Computed values

Crystal	Space group	Case	Theory	Remark	Result
Bi1 Br1 Sr2	R3̄m, no. 166	-	DFT (PBEsol)	-	heat of formation -1.4 eV atom⁻¹
a-In0.1429Ga0.1429Zn0.1429O0.5714	-	Ba_{In}	HSE06 hybrid DFT	this method missed its lab check; a learned potential made the glass	spread (1σ) across sites of the vertical defect level above Ev for charge 0 to -1 0.55 eV
La4BiSbS2	P2/m	-	r2SCAN+rVV10	-	bulk elastic modulus 68 GPa
Al1 Bi2 Co1 O6	R3, no. 146	-	r2SCAN+U	-	ΔE_hull 89 meV/atom; density ρ 9.01 g cm⁻³; formation energy with SOC -1.674 eV atom⁻¹